[r2SCAN] Sr2Cu3O4Cl2 (I4/mmm) (remark: without LO-TO splitting): maximum zone-center phonon frequency (no LO-TO splitting) = 601 cm⁻¹
[r2SCAN] Ba2MoO3F4 (Cc) (remark: signs depend on the cell's orientation): nonlinear optical coefficient d33 = -4.95 pm/V, nonlinear optical coefficient d13 = 2.74 pm/V, nonlinear optical coefficient d32 = -1.24 pm/V, nonlinear optical coefficient d31 = -1.23 pm/V, nonlinear optical coefficient d12 = 0.62 pm/V, nonlinear optical coefficient d11 = 0.33 pm/V
[r2SCAN] BaMg6Zn6 (Immm): V_zz at the Ba nucleus = -1.92 ×10²¹ V/m², EFG asymmetry (Ba) = 0.54, magnitude of the Ba quadrupole coupling constant = 10.9 MHz, highest NQR transition frequency for Ba = 5.73 MHz
[r2SCAN] Y4Ge3 (I-43d), (211) surface, ending in half a plane of Y over Y and Ge: averaged surface energy E_surf = 1.34 J/m^2, mean surface stress (f_xx + f_yy)/2 (tension positive) = 0.6 N/m
[HSE06 + spin-orbit coupling] InSb2S4F (C2/m), holes: S (900 K, doping 1e+18 cm⁻³) = 722 uV/K, S (900 K, doping 1e+19 cm⁻³) = 524 uV/K, S (900 K, doping 1e+20 cm⁻³) = 327 uV/K, S (900 K, doping 1e+21 cm⁻³) = 149 uV/K
[HSE06] InGaPSb (P2221), on the lattice of InAlPSb: theoretical bandgap = 0.44 eV
[PBEsol] AgAsN2 (I-42d) (remark: doubtful): relative permittivity ε_r (electronic contribution, averaged over directions) = 8.409, isotropically averaged refractive index n(λ → ∞) = 2.900
[LDA (VWN)] Co4Zn (I4/m): net magnetic moment μ = 1.18 μB per atom